r2SCAN+D4 predicts that CdZn3Te4 (cadmium zinc telluride) (P-4m2) has a unit cell volume (8 atoms) of 238.1 Å³ and a volume per atom of 29.76 Å³.

PET-OMat-S (machine-learned potential) gives LuAl3 intermetallic (P63/mmc) a unit cell volume (8 atoms) of 151.0 Å³ and a volume per atom of 18.87 Å³.

r2SCAN meta-GGA gives Be1 Se2 Te4 Zn5 (P3m1) a volume of the conventional unit cell of 307.7 Å³ and a number of formula units Z of 1.

PET-OMat-S (machine-learned potential) gives ZnSnO2 (zinc tin oxide) (P21/m) a volume of the unit cell (Z = 2) of 131.1 Å³.

AM05 gives cubic LaCoO3 a volume of the unit cell (Z = 1) of 53.96 Å³ and a volume per atom of 10.79 Å³.

rev-vdW-DF2 predicts that B7 In1 N8 (Amm2) has a cell volume V of 311.9 Å³ and a number of formula units Z of 2.

r2SCAN meta-GGA gives HgZn2CdTe4 (mercury zinc cadmium telluride) (Pm) a cell volume V of 254.1 Å³ and a number of formula units Z of 1.

GGA-PBEsol gives LaOs4As12 (Im-3) a cell volume (Z = 2) of 623.5 Å³.